Formula, Symmetry, System, Method, Remark, Result
Sc5Pt4Au, P4/mmm, -, r²SCAN, -, plasma energy 6.13 eV; r.m.s. Fermi speed 6.79 ×10⁵ m/s; product of resistivity and mean free path 9.27 ×10⁻¹⁶ Ω m²; plasma frequency along the direction where it is lowest 4.76 eV; maximum Drude plasma frequency 6.71 eV; resistivity–mean free path product along the best axis 8.05 ×10⁻¹⁶ Ω m²
AgGaSnTe4, I-4, -, r2SCAN+rVV10 and r2SCAN, -, stiffness matrix element C16 -1.0 GPa
V₂Al₅Fe, Cmmm, -, MACE-MPA-0 (machine-learned potential), -, ΔE_f -0.18 eV atom⁻¹
Cs₂US₂Cl₄, C2/m, -, r2SCAN+rVV10, -, nearest-neighbour U–S distance 2.35 Å; nearest-neighbour U–Cl distance 2.60 Å; nearest-neighbour Cs–Cl distance 3.63 Å
ringwoodite (magnesium orthosilicate), -, Mgᵢ center, HSE06, further charges may be stable, trap level E_t − E_v (2+/1+) 5.15 eV; trap depth E_c − E_t (2+/1+) 1.83 eV
CaSn₅Se₆, C2/m, mobile electrons, HSE06+SOC, -, thermopower S with 1e+18 carriers/cm³ at room temperature -326 μV/K; thermopower S with 1e+19 carriers/cm³ at room temperature -184 μV/K; thermopower S with 1e+20 carriers/cm³ at room temperature -82 μV/K; thermopower S with 1e+21 carriers/cm³ at room temperature -24 μV/K
Tm(OH)₂Cl, Pnma, -, r2SCAN+rVV10, -, maximum phonon wavenumber 3708 cm-1; maximum ω_LO(Γ) 3708 cm-1; mean phonon frequency 749 cm-1; θ_D (from mean phonon frequency) 1437 K; max. phononic bandgap width 2767 cm-1; vibrational energy at 0 K 139.3 meV atom⁻¹
RbKMoSe₄, P2₁/m, -, r2SCAN+rVV10 shifted to the HSE06 gap, -, "calculated energy difference ΔE (absorption onset minus band gap) 0.13 eV; photon energy hν at the 10 per micron onset of direct absorption 2.06 eV; linear absorption coefficient (direct transitions, 589 nm) 14 per μm; η_max of an ideal 0.5 μm thick solar cell (direct transitions only) 25.1 %"
CrPt₈Zn₂, C2/m, -, r²SCAN, -, ΔE_f -0.34 eV atom⁻¹
ZrRhPd, Cm, -, r²SCAN, -, worst-axis ρ_0λ 20.3 ×10⁻¹⁶ Ω m²
TiNbTe₄, P2/m, -, r2SCAN+rVV10, -, nearest-neighbour Ti–Te distance 2.76 Å; nearest-neighbour Nb–Te distance 2.79 Å
Ac₂Ga₂Te, R3̄m, (011̄8) surface, r2SCAN+D4, -, surface energy per unit area 1.04 J m⁻²
In₃AlAs₂Sb₂, Pmm2, uniaxial strain ∥ [010]: +2%, GAM, -, mean atomic volume 33.0 Å3/atom
C16H17NO4, P21, -, r2SCAN+rVV10, -, average Bader charge of C 0.21 e; average Bader charge of H 0.17 e; average Bader charge of O -1.26 e; average Bader charge of N -1.17 e
KAmHfZrO₆, Cm, -, r²SCAN, -, net magnetization 0.60 μB/atom
monoclinic ZrO2, P21/c, C on O's site next to Sc on Zr's site, HSE06, C_O(+6) may not be converged; the host may rearrange around Sc_Zr(+1), pair binding energy for Fermi level at the host's own trapped hole's level (positive = bound) 1.13 eV